AgFe(SeO4)2 (C2/m)
functional: derived from the RPA on the spins' coupling (on r²SCAN+U's orbitals)
RPA stabilization energy of the lowest antiferro- or ferrimagnetic order over FM: 6.9 meV per magnetic atom

CuCrF8 (P-1)
functional: derived from the RPA on the spins' coupling (on r²SCAN+U's orbitals)
RPA stabilization energy of the lowest antiferro- or ferrimagnetic order over FM: 52 meV per magnetic atom